r2SCAN+SOC gives Hf4Zr4MoW3Ir4 (P-43m) a unit-cell volume of 284.3 Å³ and a number of atoms in the cell of 16. DFT-HSE06 predicts that BaIn5 (P6/mmm, no. 191) has a unit cell volume of 178.0 Å³ and a number of formula units Z of 1.